Crystal & Space group & Case & Theory & Remark & Result \\
\hline
Ca$_7$Mn$_{16}$SiAs$_{16}$(201) surface & Cm, monoclinic & - & r2SCAN & - & surface energy 0.61 J/m² \\
KLiPbS$_2$ & C2/m, monoclinic & - & r²SCAN+rVV10 & - & closest Li–S contact distance 2.41 angstrom; closest Pb–S contact distance 2.64 angstrom; closest K–S contact distance 3.09 angstrom \\
YSeI & Pmmn & - & r²SCAN + SOC & - & SOC-corrected r2SCAN band gap 2.39 eV \\
hexagonal GaN & - & nearest-neighbor In$_{Ga}$–H$_{i}$ pair & HSE06 & - & total magnetisation (charge state +1) 0 μ_B; total magnetisation (charge state -1) 0 μ_B \\
Fe4Ni2GeSi & P-4m2 & - & r2SCAN & - & E$_f$ -0.21 eV per atom \\
In$_2$AsP & P$\bar{4}$m2, tetragonal & - & r²SCAN+rVV10 & - & E_above_hull 5 meV per atom; E$_{coh}$ 3.33 eV per atom; ρ$_{calc}$ 5.20 g/cc \\
Sr$_2$GeO$_4$ & Pna2$_1$, orthorhombic & O$_{i}$ center & r²SCAN with HSE06 band edges & further charges may be stable & (2+/+) CTL below the CBM 5.07 eV; (+/0) CTL above the VBM 0.98 eV; (+/0) CTL below the CBM 4.49 eV; (0/2−) CTL above the VBM 2.44 eV; (0/2−) CTL below the CBM 3.04 eV \\
CuFeS$_2$ & I$\bar{4}$2d, tetragonal & - & HSE06 & - & clamped-ion dielectric permittivity ε(∞) 10.2; refractive index (RI) 3.19; linear birefringence 0.009; reflectance in the transparent region below the gap 0.273; electronic contribution to the polarizability 12.9 Å³ per formula unit \\
Co$_3$Sb$_4$O$_6$F$_6$ & R3, rhombohedral & - & r²SCAN+U and HSE06 & - & effective e$_{33}$ along the optimum direction 0.62 C/m²; largest longitudinal piezoelectric charge coefficient 12.7 pC/N; maximum shear piezoelectric coefficient d 22.8 pC/N; magnitude of the hydrostatic piezoelectric strain constant 0.5 pC/N; max. longitudinal piezo voltage constant g 111 mV m/N; max. coupling kt² 3.5 % \\
ZnSe & P6$_3$mc, hexagonal & - & r2SCAN & - & stiffness matrix element C$_{11}$ 108 GPa; stiffness matrix element C$_{12}$ 49.2 GPa; stiffness matrix element C$_{13}$ 37.4 GPa; stiffness matrix element C$_{33}$ 122 GPa; stiffness matrix element C$_{44}$ 25.8 GPa \\
Cd2Sn2SbP3 & C2 & (100) surface & r2SCAN & - & surface energy 0.58 J/m² \\
BaMg$_2$O$_3$ & Immm, orthorhombic & - & QSGW & - & calculated band gap 6.40 eV \\
Cs$_6$O$_2$Te & P31m, trigonal & - & r²SCAN+rVV10 & - & effective mass of electrons 0.37 m0 \\
Ca$_3$ScTa$_3$N$_8$ & R$\bar{3}$m, rhombohedral & - & r2SCAN & - & stiffness matrix element C$_{11}$ 423 GPa; stiffness matrix element C$_{12}$ 87.7 GPa; stiffness matrix element C$_{13}$ 68.4 GPa; stiffness matrix element C$_{33}$ 325 GPa; stiffness matrix element C$_{44}$ 95.3 GPa; stiffness matrix element C$_{14}$ -10.5 GPa \\
VMo$_2$PtTe$_8$ & P2/m, monoclinic & - & BEEF-vdW & - & mean density of states in a window of roughly ±0.4 eV centred on E$_F$ 0.629 states/eV per atom; electron spin polarization in an energy window around E$_F$ 18.97 %; highest spin moment of any atom 1.639 μ_B \\
BiPtSbO6 & P-31c & electrons & HSE06 + SOC & - & absolute Seebeck coefficient S(T = 600 K) at doping level N = 1e+18 cm⁻³ -701 uV/K; absolute Seebeck coefficient S(T = 600 K) at doping level N = 1e+19 cm⁻³ -503 uV/K; absolute Seebeck coefficient S(T = 600 K) at doping level N = 1e+20 cm⁻³ -307 uV/K; absolute Seebeck coefficient S(T = 600 K) at doping level N = 1e+21 cm⁻³ -122 uV/K \\